First-principles data

Task: estimate the DFT (r2SCAN) result for Gd₃Pt₅ [P6̄2m].
Answer: total magnetic moment 0.00 μB/formula unit